| compound | space group | functional | mean interatomic distance between niobium and its 6 nearest neighbouring atoms [Å] |
|---|---|---|---|
| YScNb2O8 | P2 | DFT (r2SCAN) | 2.016 |